First-principles data

[r2SCAN+rVV10] RbLaIn2Br6 (R3): electron effective mass m* = 35.00 m0
[r2SCAN+rVV10] AmBr₆NaRb₂ (Fm3̄m): electron effective mass m* = 4.40 m0
[optPBE-vdW] BeCd₂SSe₂ (Imm2): electron effective mass m* = 0.14 m0
[r²SCAN] K₂O₇Rb₂V₂ (C2/m): electron effective mass m* = 5.10 m0
[r²SCAN] BeF₆HoK (P2₁/m): electron effective mass m* = 0.66 m0
[GLLB-SC] Cd2HgZnS4 (Pm), -3% biaxial strain in the (001) plane: electron effective mass m* = 0.15 m0
[r2SCAN+rVV10] C₁₄H₁₃NOS (P2₁): electron effective mass m* = 7.40 m0
[optB86b-vdW] Al₄As₅Ga (I4̄m2): electron effective mass m* = 0.12 m0
[r²SCAN] Bi₂O₁₂S₃ (R3̄): electron effective mass m* = 4.60 m0
[r2SCAN+rVV10] C₁₁H₁₈Cl₂N₄OPdS (P1̄): electron effective mass m* = 3.90 m0
[HSE06] N₆Zn (C2), (001)-plane biaxial strain: -1% (remark: doubtful): electron effective mass m* = 1.45 m0
[HSE06+D3] hcp Ar (P6₃/mmc): electron effective mass m* = 0.60 m0; vs observed: Ar (solid, Fm-3m): electron mass = 0.45 m_e (from Wannier series of methyl iodide impurity, impurity absorption spectra)
[r²SCAN] Cs₂Te₅ (C2/m): electron effective mass m* = 0.31 m0
[r²SCAN] B₂BiFO₄ (P3₂): electron effective mass m* = 2.00 m0
[r²SCAN] S₈Sr₃V₂ (R3̄m): electron effective mass m* = 2.30 m0
[r²SCAN] Cs₂EuO₁₂P₄ (I4̄): electron effective mass m* = 0.52 m0